Simulation summary

When cubic InFe4Hf (space group F-43m) is calculated with r2SCAN meta-GGA, the dip position in the reflection spectrum is 440 nm and the reflectivity at the dip wavelength is 46 %. When orthorhombic Sc3GeN (space group Cmcm) is calculated with r2SCAN meta-GGA, the dip position in the reflection spectrum is 720 nm and the reflectivity at the dip wavelength is 36 %.